Formula  Space group  Method  Result
monoclinic Na<sub>2</sub>BiScS<sub>4</sub>  P2/m  r²SCAN  V<sub>zz</sub> at the Bi nucleus 2.93 ×10²¹ V/m²; η<sub>Q</sub>(Bi) 0.02; unsigned quadrupole coupling constant (QCC) of Bi 29.9 MHz; position of the highest-frequency peak in the bismuth NQR spectrum 4.99 MHz; V<sub>zz</sub> at the Sc nucleus 0.72 ×10²¹ V/m²; η<sub>Q</sub>(Sc) 0.38
orthorhombic K<sub>2</sub>NaCaI<sub>5</sub>  Cmc2<sub>1</sub>  r2SCAN+rVV10  unsigned quadrupole coupling constant (QCC) of Ca 0.878 MHz; position of the highest-frequency peak in the calcium NQR spectrum 0.175 MHz
rhombohedral ScHf<sub>4</sub>P<sub>5</sub>  R-3m  r²SCAN  Sc 3d PDOS at E<sub>F</sub> (states/eV/Sc atom) 0.40; Hf 5d PDOS at E<sub>F</sub> (states/eV/Hf atom) 0.59; P 3p PDOS at E<sub>F</sub> (states/eV/P atom) 0.094
orthorhombic NaCuCl<sub>2</sub>  Pnma  r²SCAN  V<sub>zz</sub> at the Na nucleus 0.23 ×10²¹ V/m²; η<sub>Q</sub>(Na) 0.14; unsigned quadrupole coupling constant (QCC) of Na 0.582 MHz; position of the highest-frequency peak in the sodium NQR spectrum 0.292 MHz; V<sub>zz</sub> at the Cu nucleus -8.68 ×10²¹ V/m²; η<sub>Q</sub>(Cu) 0.15